DFT results

[r²SCAN+rVV10] film of Ni3Sn4(100) on BaH2(001), coincidence cell 4: shortest distance across = 1.55 Å, interface dipole = 2.21 eV
[r²SCAN+rVV10] film of Ni(111) on YOF(0001): shortest distance across = 2.24 Å, interface dipole = 1.12 eV